formula, space group, case, theory, result, experimental value
CsVO3, Pbcm, -, evGW0, calculated band gap 6.3 eV, "optical gap = 3.37 eV (powder, indirect transition, Tauc plot)"
Cu16Zn8Sn7GeTe7Se24S, Cm, -, HSEsol, formation energy -0.5 eV/atom, -
Ca4Ag3Zn, Pmm2, -, DFT (r2SCAN), states at the Fermi level 0.55 per eV per atom, -
NiPuF6, R-3, -, r2SCAN+U, site moments (Ni) -1.76 μB; site moments (Pu) 3.49 μB, -
Hf3Ge3N8, R-3m, "+3% biaxial strain in the (11-20) plane, other dimensions held", DFT (PBEsol), static dielectric constant 40, -
MgHgSn2P4, I-4, "O on P's site, in the growth that favours it most", r2SCAN+rVV10 with HSE06 band edges, formation energy with Fermi level at valence band top (charge +1) 1.86 eV; formation energy with Fermi level at valence band top (charge -1) 3.95 eV, -
Nb3Au2, I4/mmm, "+1% equibiaxial strain in (001), other strain components zero", DFT (PBEsol), "density of states within about 0.2 eV of the Fermi level 0.680 states/eV per atom; energy relative to the unstrained cell 4.381 meV/atom; mean in-plane stress, positive in tension 4.146 GPa", -
AgRhGeS4, Imma, 300 K, DFT (r2SCAN), cubic forces at classical thermal displacements percent of harmonic 15; four phonon percent of heat carrying phonons scattering 5; tunnelling percent of conductivity 4, -
beta-V2O5, P21/m, -, r2SCAN+rVV10, elastic constant (C46) 4.0 GPa, -
La2NiO4, I4/mmm, -, DFT (r2SCAN), Neel temperature 258 K; mean field temperature 583 K; Curie Weiss temperature -531 K; magnon bandwidth 173 meV; fastest magnon speed 72 km/s, "La2NiO4 (phase not stated): Néel temperature = 325 K, Curie-Weiss temperature = -500 K (approximate, from high-temperature Curie-Weiss region above 200 K)"
TlMo6S8, R-3, "(10-11) surface plane, Tl-terminated, with S beneath and, on the other side, S-terminated, with Mo beneath", DFT (r2SCAN), mean surface energy 0.36 J/m²; mean tensile surface stress averaged over directions 0.3 N/m, -
Ag2CoV2S6, C2/m, -, DFT (r2SCAN), mean field temperature 520 K; Curie Weiss temperature 516 K, -